compound, space group, functional, result
CuSiO3, R-3, DFT-r2SCAN, "cell volume (hexagonal axes, Z = 6) 265.4 Å³"
α-PbO2-type germanium dioxide, -, DFT-PBE, cell volume 114.6 Å³; number of atoms in the cell 12